Simulation summary

Formula & Space group & Method & Computed electronic band gap [eV] \\
\hline
Pt2RhRu & Cm, #8 & DFT-r2SCAN & 0.00 \\